{"compound": "C14H12F4I2N2", "space_group": "P21/c", "method": "DFT (LDA)", "volume of the conventional unit cell [Å³]": 735.4, "number of atoms in the cell": 68}
{"compound": "SrPbTeO6", "space_group": "P312", "method": "WC", "volume of the conventional unit cell [Å³]": 136.5, "number of formula units Z": 1, "volume per atom [Å³]": 15.17}
{"compound": "ordered Hg0.4Zn0.6S", "space_group": "R3m", "method": "PET-OMat-S (machine-learned potential)", "cell volume (hexagonal axes, 30 atoms) [Å³]": 682.5}
{"compound": "Ca2ScCAs", "space_group": "Pnma", "method": "r2SCAN+rVV10", "cell volume V [Å³]": 422.4, "number of formula units Z": 4, "volume per atom [Å³]": 21.12}
{"compound": "ErCl3", "space_group": "Cmcm", "method": "DFT (r2SCAN)", "unit cell volume [Å³]": 390.7, "number of formula units Z": 4}
{"compound": "Cr2Si5O12", "space_group": "C222", "method": "r2SCAN+U", "volume of the conventional unit cell [Å³]": 539.6, "number of formula units Z": 2}
{"compound": "Ag2H2OTe", "space_group": "Pm", "method": "DFT (PBEsol)", "volume of the unit cell (6 atoms) [Å³]": 100.6}
{"compound": "In5C3P", "space_group": "P6_3mc", "method": "DFT (PBEsol)", "unit cell volume (Z = 2) [Å³]": 331.9, "volume per atom [Å³]": 18.44}
{"compound": "MgZn3Te4", "space_group": "P3m1", "method": "DFT (PBEsol)", "cell volume V [Å³]": 233.6, "number of formula units Z": 1}
{"compound": "BaSr5SO3Te2", "space_group": "Cm", "method": "DFT (PBEsol)", "volume of the unit cell [Å³]": 609.9, "number of formula units Z": 2}
{"compound": "K3(HF)2(HSO4)(SO4)", "space_group": "C2", "method": "DFT (r2SCAN)", "unit cell volume (72 atoms) [Å³]": 974.2}
{"compound": "Sr3WO6", "space_group": "P2_1/c", "method": "DFT (r2SCAN)", "cell volume (20 atoms) [Å³]": 295.2}
{"compound": "Pd3P2S8", "space_group": "P-3m1", "method": "DFT (r2SCAN)", "volume of the conventional unit cell [Å³]": 315.6, "number of formula units Z": 1, "volume per atom [Å³]": 24.28}
{"compound": "Ta4Ni", "space_group": "Fmmm", "method": "DFT (r2SCAN)", "conventional cell volume [Å³]": 331.7, "number of atoms in the cell": 20}
{"compound": "NiCuAl2", "space_group": "P4/mmm", "method": "PET-OMat-S (machine-learned potential)", "volume of the conventional unit cell [Å³]": 50.31, "number of formula units Z": 1}
{"compound": "InMo3O6", "space_group": "P-1", "method": "DFT (r2SCAN)", "volume of the conventional unit cell [Å³]": 287.6, "number of atoms in the cell": 20, "volume per atom [Å³]": 14.38}